| formula | space group | theory | remark | result |
|---|---|---|---|---|
| TiAl₂Si | I4̄m2 | DFT-r2SCAN | - | total magnetic moment per formula unit 0.00 μB |
| NaCl-type erbium monosulfide | - | DFT-r2SCAN | not the ground state | total spin moment per formula unit 2.43 μB |